Calculated properties

monoclinic MoRhPt3 (space group Cm) by r2SCAN → unscreened plasma energy of free electrons 3.06 eV, least unscreened plasma energy over polarisations 2.68 eV, plasmonic quality −ε1/ε2 at 633 nm 0.12, sunlight absorbed by an opaque piece 30 %, daylight through a 10 nm film 8 %, width of hyperbolic range 0.00 eV